First-principles data

Within r²SCAN, Sc4PdAl3 in P4/mmm is found to have a Sc 3d orbital occupancy per atom of 1.9, a Sc 3d-band center vs. EF (occupied states) of -2.02 eV, a Pd 4d orbital occupancy per atom of 9.2, a Pd 4d-band center vs. EF (occupied states) of -3.73 eV, an Al 3p orbital occupancy per atom of 2.4 and an Al 3p-band center vs. EF (occupied states) of -2.70 eV. The (130) surface of PbBi3S6 in Cmc21 was studied in r²SCAN+rVV10 (remark: perhaps lowered by a distortion), where its surface energy per unit area equals 0.30 J m⁻². Within r²SCAN, the (10-10) facet of AsSc2Se in P6_3/mmc (top layer Se (out of Sc2Se), then 2 Sc (out of Sc2Se) and 2 As) is found to have a work function Φ of 3.66 eV. BaLaZn4 in P6/mmm was studied in r²SCAN, where its lightness in the CIE L*a*b* color space equals 81, its redness (a*) equals 3, its b* equals 8 and its colour coordinate C* (CIELAB) equals 8. Within r²SCAN, Cu2SnTh2 in P4/mbm is found to have an atomic volume of 22.8 Å³ per atom. NbVO4 in P21/c was studied in r²SCAN+U, where its magnetic moment equals 0.33 Bohr magnetons per atom. Within B1WC, a neutral Zn-on-Be antisite (site 1 of 2) in Be2ZnTe3 in Cc (36-atom cell) is found to have a theoretical maximum gap around the Fermi energy of 2.726 eV and a theoretical energy of the lowest unoccupied state relative to the highest occupied state of 2.726 eV. Si substituting for Sn in Sn33.33O66.67 glass (at.%) (mean over sites) was studied in r²SCAN (remark: the same calculation in HSE06 failed its lab check; a learned potential made the glass; only 2 of 6 sites gave a value), where its charge-state transition level (2−/0) referenced to the VBM equals 2.08 eV. Within r²SCAN, As2B5PSb2 in Imm2 is found to have a lowest zone-centre optic mode frequency (negative when imaginary) of 111.7 1/cm, a direction-averaged lattice contribution to the thermal conductivity at 300 K of 158.1 W/m·K and an orientation-averaged phonon thermal conductivity at 300 K for isotopically pure material of 190.5 W/m·K. Within r²SCAN, a vacancy–F defect pair (V_O–F_O) in o-HfO2 in Pca2_1 is found to have a metastable charge-state transition level (2−/−) referenced to the VBM of 4.54 eV and a metastable charge-state transition level (3−/2−) referenced to the VBM of 4.49 eV. CuF6Sn in C2/c was studied in r²SCAN, where its energy above the hull (EAH) equals 7 meV atom⁻¹, its cohesive energy per atom equals 3.92 eV per atom, its ρ equals 4.81 g/cm3 and its formation energy with SOC equals -2.366 eV per atom. ZrTiMn in Imma was studied in r²SCAN, where its magnitude of e²qQ/h at the Ti site equals 3.67 MHz, its position of the highest-frequency peak in the titanium NQR spectrum equals 0.768 MHz, its electric field gradient Vzz at Mn equals -0.53 ×10²¹ V/m², its EFG asymmetry parameter η at the Mn site equals 0.23, its magnitude of e²qQ/h at the Mn site equals 4.26 MHz and its position of the highest-frequency peak in the manganese NQR spectrum equals 1.27 MHz. Within r²SCAN, GeO3Sn in R3 (remark: doubtful: it includes the strain energy of another functional's geometry) is found to have a formation energy from the elements of -1.60 eV per atom. Mobile electrons in AgCuTe3Ti in C2/m was studied in r²SCAN + SOC (remark: The undoped crystal's own electrons and holes change the coefficient by 10 μV/K or more up to 10¹⁹ per cm³ at 300 K, up to 10²⁰ at 600 K and up to 10²¹ at 900 K, and the second set's often at heavier doping and lower temperature too. Those values, of which some even have their sign reversed, hang on the gap, and on giving electrons and holes the same relaxation time. r2SCAN usually makes a gap too narrow. HSE06 gives these bands a gap of 0.46 eV), where its 300 K Seebeck coefficient when doped to 1e+18 carriers per cubic centimeter equals 64 μV K⁻¹, its 300 K Seebeck coefficient when doped to 1e+19 carriers per cubic centimeter equals -105 μV K⁻¹, its 300 K Seebeck coefficient when doped to 1e+20 carriers per cubic centimeter equals -196 μV K⁻¹ and its 300 K Seebeck coefficient when doped to 1e+21 carriers per cubic centimeter equals -26 μV K⁻¹. Within r²SCAN+rVV10, SiC(100) [F-43m]/Cu2ZnGeTe4(001) [I-4] is found to have a minimum distance across the interface d_min of 2.05 angstrom and an interface dipole of 1.04 eV. Within HSE06 + SOC, electrons in ScGa(BO3)2 in R-3 is found to have a 300 K Seebeck coefficient when doped to 1e+18 carriers per cubic centimeter of -681 μV K⁻¹, a 300 K Seebeck coefficient when doped to 1e+19 carriers per cubic centimeter of -483 μV K⁻¹, a 300 K Seebeck coefficient when doped to 1e+20 carriers per cubic centimeter of -289 μV K⁻¹ and a 300 K Seebeck coefficient when doped to 1e+21 carriers per cubic centimeter of -126 μV K⁻¹.